film of trigonal SiO2 (10-10) on hexagonal MoN (11-20) / r2SCAN+rVV10 (remark: an idealized interface; this method failed its lab check) / inverse interface capacitance with frozen ions -1.8 m²/F / added equivalent oxide thickness with frozen ions -0.6 Å
film of epitaxial SrTiO3 on Ge (100), with 4 added O atoms / r2SCAN+rVV10 (remark: an idealized interface; not checked against measurements) / inverse interface capacitance with frozen ions 9.5 m²/F / added equivalent oxide thickness with frozen ions 3.3 Å